UCa₂Tl₂Se₆ in C2/m, #12 | r2SCAN+rVV10 | E_form -1.36 eV per atom
Ga₄InP₄Sb in Cm, #8 | DFT-HSE06 | E_form -0.39 eV per atom
BaLaAuTe3 in P21/m | r2SCAN+rVV10 | E_form -1.49 eV per atom
Ag₂PdS₂O₈ in P1̄, #2 | DFT-r2SCAN | E_form -1.03 eV per atom
LiMo₂O₁₁P₂ in P2₁/m, #11 | r2SCAN+U | E_form -2.26 eV per atom
GaTi in Amm2, #38 | PET-MAD-S 1.6 (machine-learned potential) | E_form -0.47 eV per atom
Au₂Ce₃Sb₃ in P6₃/mmc, #194 | r2SCAN+rVV10 | E_form -1.09 eV per atom
RbTlPb2F6 in Amm2 | DFT-r2SCAN | E_form -2.46 eV per atom
CoTaNb2O5 in Amm2 | r2SCAN+U | E_form -2.14 eV per atom
GaRb₄Cl₅ in I4, #79 | r2SCAN+rVV10 | E_form -1.97 eV per atom
ZnMg₅La₆ in Cmmm, #65 | DFT-r2SCAN | E_form -0.15 eV per atom
MnCo4Al5 in P4/mmm | DFT-r2SCAN (remark: doubtful: it includes the strain energy of another functional's geometry) | E_form -0.49 eV per atom
W2MoMn3B4 in Amm2 | DFT-r2SCAN | E_form -0.42 eV per atom
Y4Sc5Zr2Rh9B16 in R-3m | DFT-r2SCAN | E_form -0.87 eV per atom
galena (lead monosulfide) | LAK | E_form -0.73 eV per atom [measured: formation enthalpy = -100 kJ/mol, or -0.518 eV/atom (298 K)]
AlInSrTe₄ in P4/nbm, #125 | r2SCAN+D3(BJ)-ATM | E_form -0.96 eV per atom